First-principles data

- Zn₂Ge₃O₈ (C2/m, No. 12): r2SCAN ΔE_hull 34 meV/atom, cohesive energy (E_coh) 4.62 eV atom⁻¹, calculated density 5.88 g/cm³ [measured: Zn2Ge3O8 (ordered spinel, P4332): density = 5.72 g/cm³ (X-ray density)]
- ordered ZnSnAs₁.₅P₀.₅(110) slab (C2, No. 5), terminated by half a plane of As over Zn, from the bulk band edges: HSE06 conduction band minimum below the vacuum level 3.92 eV
- stannite Ag₂CdSnS₄, p-type conduction: r²SCAN + spin-orbit coupling (remark: The undoped crystal's own electrons and holes change the coefficient by 10 μV/K or more up to 10¹⁸ per cm³ at 600 K and up to 10¹⁹ at 900 K, and the second set's often at heavier doping and lower temperature too. Those values, of which some even have their sign reversed, hang on the gap, and on giving electrons and holes the same relaxation time. r2SCAN usually makes a gap too narrow. HSE06 gives these bands a gap of 1.31 eV) S at carrier concentration 1e+18 cm⁻³ and T = 300 K 552 μV K⁻¹, S at carrier concentration 1e+19 cm⁻³ and T = 300 K 357 μV K⁻¹, S at carrier concentration 1e+20 cm⁻³ and T = 300 K 182 μV K⁻¹, S at carrier concentration 1e+21 cm⁻³ and T = 300 K 74 μV K⁻¹
- WCrCoIr (Pmmm): r2SCAN ⟨q_Bader⟩(W) 0.65 e, ⟨q_Bader⟩(Cr) 0.76 e, ⟨q_Bader⟩(Co) -0.16 e, ⟨q_Bader⟩(Ir) -1.24 e
- Cu₂CdGeSeS₃ (Cm, No. 8), substitutional N impurity at the S site, crystallographic site 2a located at 0.89, 0, 0.75: r²SCAN with HSE06 band edges trap level Et − Ev (0/-1) 0.12 eV, trap depth Ec − Et (0/-1) 1.29 eV
- Ca3Zn3Ga (C2/m): r2SCAN G 22.3 GPa, Young's modulus (Y) 56.9 GPa, lateral contraction ratio ν 0.27, calculated density 3.84 g/cm³, K 41.9 GPa, universal anisotropy 0.26
- In2Se3-oct/HfNBr heterobilayer: r²SCAN+rVV10 with HSE06 band edges (remark: this method failed a lab check: barrier for holes) hole barrier from HfNBr into In₂Se₃-oct -0.117 eV
- anti-K2NiF4-type Ca₄P₂O: r2SCAN thermal pressure coefficient along the a axis at 300 K 2.6 MPa/K, thermal pressure slope ∂Pth/∂T along b at 300 K 2.6 MPa/K, temperature derivative of thermal pressure in the c direction at 300 K 3.7 MPa/K
- ScNb₂Si₂ (P4/mbm, No. 127): r2SCAN volume per atom 16.4 Å³/atom
- Sc₂CAs (P6₃/mmc, No. 194): r2SCAN main component Vzz of the EFG tensor at Sc 0.02 ×10²¹ V/m², main component Vzz of the EFG tensor at C 0.13 ×10²¹ V/m², carbon electric field gradient (EFG) asymmetry parameter 0.00, main component Vzz of the EFG tensor at As -21.9 ×10²¹ V/m², arsenic electric field gradient (EFG) asymmetry parameter 0.00, abs(CQ) for As 165 MHz
- I-42d AgGaS₂ (110)/I-42d AgAlS₂ (110) junction, coincidence cell 3: r²SCAN+rVV10 with HSE06 band edges (remark: this method missed its lab check) hole barrier from AgGaS₂ into AgAlS₂ 0.32 eV, electron barrier from AgAlS₂ into AgGaS₂ -0.60 eV
- PbIn₂NpCl₈ (P2/m, No. 10): HSE06 calculated lowest direct bandgap 1.71 eV